DFT results

antiperovskite Mn$_{3}$PtN (Pm-3m) was studied in DFT (r2SCAN), where its ρ$_{calc}$ equals 9.77 g/cm³, its energy relative to competing phases equals -47 meV per atom, its cohesion energy equals 4.69 eV atom⁻¹ and its density of states at the Fermi level equals 0.35 per eV per atom.

HoTl (P4/mmm) was studied in DFT (PBE), where its ρ$_{calc}$ equals 11.38 g/cm³, its energy relative to competing phases equals -17 meV per atom and its density of states at the Fermi level equals 0.81 per eV per atom.

Within DFT (PBEsol), ordered Ga$_{0.25}$Al$_{0.75}$As (P3m1) is found to have a ρ$_{calc}$ of 4.087 g/cm³, an average nearest-neighbor distance ⟨d$_{NN}$⟩ of 2.456 Å, a cell parameter a of 4.005 Å, a lattice constant c of 13.17 Å and an average distance from the As site to its 4 nearest neighbors of 2.458 Å.

TaV3 (Fm-3m) was studied in DFT (PBEsol), where its ρ$_{calc}$ equals 9.758 g/cm³, its average nearest-neighbor distance ⟨d$_{NN}$⟩ equals 2.642 Å, its cell parameter a equals 6.102 Å, its average distance from V to its 8 nearest neighbors equals 2.642 Å and its average distance from Ta to its 8 nearest neighbors equals 2.642 Å.